Computed values

formula & space group & theory & density of states N(E) averaged over approximately EF ± 0.2 eV [states/eV per atom] \\
\hline
trigonal Co-Al compound Co₂Al₃ & P3̄m1 & DFT (PBEsol) & 0.785 \\